Computed values

Task: estimate the r²SCAN result for C2F5LaN4Sr3 (Cm, no. 8).
Answer: elastic constant (C44) 36.3 GPa, elastic constant (C55) 34.8 GPa, elastic constant (C66) 19.2 GPa, elastic constant (C15) 0.6 GPa, elastic constant (C25) 5.8 GPa and elastic constant (C35) 1.3 GPa

Q: What does G₀W₀@r2SCAN give for InAlN2 (Pna21) (start: r²SCAN)?
A: The least direct gap by G0W0 from r2SCAN is 3.11 eV and the excess of the least direct gap over the band gap by G0W0 from r2SCAN is 0.00 eV.
Measurements on Al0.5In0.5N (alloy, wurtzite, P63mc) find an optical gap of 2.56 eV (film, sputtered on sapphire, degenerate n-type 10^20-10^21 cm-3, Burstein-Moss shifted).

Q: What does HSE06 + SOC give for CuPS (Pnma, no. 62)?
A: The mean electron effective mass is 0.43 m_e.

Q: What does r²SCAN give for the neutral Ti vacancy (V(Ti)) in ordered TiIn0.5Ga0.5 (P4/mmm, no. 123) (32-atom cell)?
A: The mean outward shift of the defect site's first shell of neighbours is -0.036 Å and the largest shift of a host atom is 0.051 Å.

Task: estimate the HSE06 + SOC result for electrons in ordered Mg0.5Zn0.5Se (I-42d, no. 122).
Answer: Seebeck coefficient at 600 K (doping 1e+18 per cm³) -362 μV/K, Seebeck coefficient at 600 K (doping 1e+19 per cm³) -177 μV/K and Seebeck coefficient at 600 K (doping 1e+20 per cm³) -54 μV/K

Q: What does r2SCAN+rVV10 give for C7H12N12O4S (P-1, no. 2)?
A: The formation energy is -0.12 eV/atom.

Q: What does HSE06 + SOC give for ordered CdSe0.25S0.75 (R3m, no. 160)?
A: The undoped conductivity over relaxation time (a, 900 K) is 0.00021 ×10¹⁸ per Ω m s and the undoped conductivity over relaxation time (c, 900 K) is 0.00016 ×10¹⁸ per Ω m s.

Task: estimate the r²SCAN result for GaInMgZr (Pmmm, no. 47).
Answer: permittivity at 633 nm (ε1) 8.0 and permittivity at 633 nm (ε2) 25

Q: What does r2SCAN shifted to the HSE06 gap give for calcium oxalate (C2/m, no. 12)?
A: The refractive index at long wavelengths is 1.51, the electronic permittivity is 2.29, the refractive index at 589 nm is 1.53, the birefringence at long wavelengths is 0.170, the birefringence at 589 nm is 0.181 and the Abbe number is 50.

Task: estimate the r²SCAN result for CrGa2Ir4Sc (P4/mmm, no. 123).
Answer: bulk modulus 228 GPa

Task: estimate the r²SCAN result for Al3BaCo2Ga6 (P6/mmm, no. 191).
Answer: quadrupole coupling size (Co) 17.0 MHz, highest NQR line (Co) 3.64 MHz, field gradient Vzz (Ga) -4.26 ×10²¹ V/m², field gradient's asymmetry (Ga) 0.76, quadrupole coupling size (Ga) 17.6 MHz and highest NQR line (Ga) 9.62 MHz

Task: estimate the r2SCAN+rVV10 result for a cubic ScB12 (110)/rhombohedral ZnPtF6 (01-12) junction.
Answer: shortest distance across 1.31 Å and interface dipole -2.36 eV

Task: estimate the r²SCAN result for rutile-type rhodium dioxide.
Answer: bulk modulus 256 GPa

Task: estimate the r²SCAN result for YCo4In (F-43m).
Answer: interband ε2 (3 eV) 12 and interband ε2 (5 eV) 8.9

Q: What does r²SCAN give for AgMg3Sc2 (Pmm2, no. 25)?
A: The states at the Fermi level per eV per atom of its element (Sc 3d) is 1.54 and the states at the Fermi level per eV per atom of its element (Ag 4d) is 0.063.

Task: estimate the r²SCAN result for Al5P3BiSb (R3m).
Answer: density of states within about 0.2 eV of the Fermi level 0.048 states/eV per atom